First-principles data

Q: What does r2SCAN+rVV10 shifted to the HSE06 gap give for CeTeI (Pmmn)?
A: The refractive index at long wavelengths is 2.23, the electronic permittivity is 4.99, the refractive index at 589 nm is 2.35, the birefringence at long wavelengths is 0.149, the birefringence at 589 nm is 0.195 and the onset of direct absorption at 1 per μm is 3.19 eV.

Task: estimate the r2SCAN+rVV10 shifted to the HSE06 gap result for NdOI (P4/nmm).
Answer: refractive index at long wavelengths 2.13, electronic permittivity 4.52, refractive index at 589 nm 2.19, birefringence at long wavelengths 0.105, birefringence at 589 nm 0.117 and Abbe number 26